DFT results

ThCr2Si2-type NdIr2Si2 by r2SCAN => average Bader charge of Nd 1.63 e, average Bader charge of Ir -1.52 e, average Bader charge of Si 0.71 e